Within DFT-r2SCAN, Al$_{8}$La [I4/mmm] is found to have a free-carrier plasma frequency of 6.39 eV, a √⟨v_F²⟩ of 8.59 ×10⁵ m/s, a ρλ of 11.1 ×10⁻¹⁶ Ω m², a smallest principal plasma frequency of 6.18 eV, a maximum plasma energy ħω_p of 6.81 eV and a resistivity × MFP along the best axis of 10.5 ×10⁻¹⁶ Ω m².
Ag$_{4}$Al$_{5}$La$_{2}$ [Immm] was studied in DFT-r2SCAN, where its free-carrier plasma frequency equals 3.21 eV, its √⟨v_F²⟩ equals 5.65 ×10⁵ m/s, its ρλ equals 28.8 ×10⁻¹⁶ Ω m², its smallest principal plasma frequency equals 2.58 eV, its maximum plasma energy ħω_p equals 3.59 eV and its resistivity × MFP along the best axis equals 24.4 ×10⁻¹⁶ Ω m².
Cr$_{3}$F$_{9}$Rb [P6/mmm] was studied in r²SCAN+U, where its free-carrier plasma frequency equals 1.91 eV, its √⟨v_F²⟩ equals 4.50 ×10⁵ m/s, its ρλ equals 60.5 ×10⁻¹⁶ Ω m², its smallest principal plasma frequency equals 0.32 eV, its maximum plasma energy ħω_p equals 3.28 eV and its resistivity × MFP along the best axis equals 20.6 ×10⁻¹⁶ Ω m².
Within DFT-r2SCAN, CRuSnY$_{2}$ [P4/mmm] is found to have a free-carrier plasma frequency of 5.01 eV, a √⟨v_F²⟩ of 6.63 ×10⁵ m/s, a ρλ of 13.2 ×10⁻¹⁶ Ω m², a smallest principal plasma frequency of 4.59 eV, a maximum plasma energy ħω_p of 5.76 eV and a resistivity × MFP along the best axis of 10.5 ×10⁻¹⁶ Ω m².
Within DFT-r2SCAN, Pd14AgSn [P4/mmm] is found to have a free-carrier plasma frequency of 4.28 eV, a √⟨v_F²⟩ of 3.07 ×10⁵ m/s, a ρλ of 9.80 ×10⁻¹⁶ Ω m², a smallest principal plasma frequency of 3.86 eV, a maximum plasma energy ħω_p of 4.48 eV and a resistivity × MFP along the best axis of 9.10 ×10⁻¹⁶ Ω m².
Ag$_{2}$Mg$_{3}$Y$_{3}$Zn [P$\bar{6}$2m] was studied in DFT-r2SCAN, where its free-carrier plasma frequency equals 3.50 eV, its √⟨v_F²⟩ equals 4.03 ×10⁵ m/s, its ρλ equals 18.0 ×10⁻¹⁶ Ω m², its smallest principal plasma frequency equals 2.72 eV, its maximum plasma energy ħω_p equals 4.68 eV and its resistivity × MFP along the best axis equals 9.93 ×10⁻¹⁶ Ω m².
Al$_{4}$Cu$_{2}$LaNi [R$\bar{3}$m] was studied in DFT-r2SCAN, where its free-carrier plasma frequency equals 4.94 eV, its √⟨v_F²⟩ equals 6.59 ×10⁵ m/s, its ρλ equals 13.7 ×10⁻¹⁶ Ω m², its smallest principal plasma frequency equals 2.95 eV, its maximum plasma energy ħω_p equals 5.68 eV and its resistivity × MFP along the best axis equals 10.7 ×10⁻¹⁶ Ω m².
Within DFT-r2SCAN, Al$_{2}$Sr$_{6}$Zn [Immm] is found to have a free-carrier plasma frequency of 1.50 eV, a √⟨v_F²⟩ of 2.31 ×10⁵ m/s, a ρλ of 54.2 ×10⁻¹⁶ Ω m², a smallest principal plasma frequency of 1.21 eV, a maximum plasma energy ħω_p of 1.64 eV and a resistivity × MFP along the best axis of 46.4 ×10⁻¹⁶ Ω m².